Calculated properties

## orthorhombic Cu2GeTe2Se [Cmc21, #36]
HSE06+D3 results
magnetic moment: 0.00 μB/formula unit

## rhombohedral TlTaF6 [R-3, #148]
HSE06 results
magnetic moment: 0.00 μB/formula unit

## cubic CaNi3Sn4O12 [Im-3, #204]
r2SCAN results
remark: another spin order may be lower
magnetic moment: 6.0 μB/formula unit

## tetragonal La6Sn3O2 [I4/mmm, #139]
r2SCAN results
magnetic moment: 0.00 μB/formula unit